First-principles data

Crystal & Space group & Theory & Result \\
\hline
In$_2$NiSc & I4/mmm, No. 139 & r2SCAN & Fermi-level DOS projected onto Sc 3d orbitals (per eV per Sc atom) 0.86; Fermi-level DOS projected onto Ni 3d orbitals (per eV per Ni atom) 0.78; Fermi-level DOS projected onto In 5s orbitals (per eV per In atom) 0.059; Fermi-level DOS projected onto In 5p orbitals (per eV per In atom) 0.37 \\
AlMgCa$_6$ & I4/mmm, No. 139 & r2SCAN & Fermi-level DOS projected onto Ca 3d orbitals (per eV per Ca atom) 0.63; Fermi-level DOS projected onto Al 3p orbitals (per eV per Al atom) 0.80 \\
MgZr4Co5 & P4/mmm & r2SCAN & Fermi-level DOS projected onto Zr 4d orbitals (per eV per Zr atom) 0.66; Fermi-level DOS projected onto Co 3d orbitals (per eV per Co atom) 0.27 \\
ScFe2C2 & Fddd & r2SCAN & Fermi-level DOS projected onto Sc 3d orbitals (per eV per Sc atom) 0.67; Fermi-level DOS projected onto Fe 3d orbitals (per eV per Fe atom) 0.99; Fermi-level DOS projected onto C 2p orbitals (per eV per C atom) 0.16 \\